Calculations on monoclinic NaLiPtO₃ [P2₁/m] with r²SCAN yield a ΔE(VB1–VB2) of 0.00 eV.
Calculations on monoclinic Cs₃InV₂Cl₉ [C2/m] with HSE yield a maximum magnitude of the atomic-sphere moment μ(V) of 2.40 μB.
With r²SCAN, we obtain for hexagonal MgPtZn [P6̄2m] a size of the Zn NMR quadrupolar coupling CQ of 8.36 MHz and a highest ν_NQR(Zn) of 2.49 MHz.
With r²SCAN, we obtain for BaInGe2 [Pnma] a Fermi-level density of states of 0.42 per eV per atom.